Calculated properties

With r2SCAN meta-GGA, we obtain for rutile tantalum(IV) oxide (No. 136) a N_5d(EF) of Ta in states/(eV·Ta atom) of 0.94 and a N_2p(EF) of O in states/(eV·O atom) of 0.069.
With r2SCAN meta-GGA, we obtain for Na4PaU3S8 (No. 166) an energy above the hull (EAH) of 17 meV atom⁻¹, a cohesive energy (E_coh) of 4.91 eV/atom, a volumetric mass density of 5.74 g/cm3 and a ΔEf with SOC of -1.730 eV/atom.
With r2SCAN meta-GGA, we obtain for Ti4MoSe4 (No. 87) a volumetric mass density of 6.20 g/cm3, a formation energy with respect to competing phases of 21 meV atom⁻¹, a cohesive energy (E_coh) of 4.94 eV/atom and a N(EF) of 0.45 per eV per atom.
Calculations on C9H10N4O3 (No. 2) with r²SCAN+rVV10 yield an elastic modulus c11 of 18.9 GPa, an elastic modulus c12 of 6.3 GPa, an elastic modulus c13 of 13.4 GPa, an elastic modulus c22 of 29.2 GPa, an elastic modulus c23 of 8.3 GPa and an elastic modulus c33 of 17.6 GPa.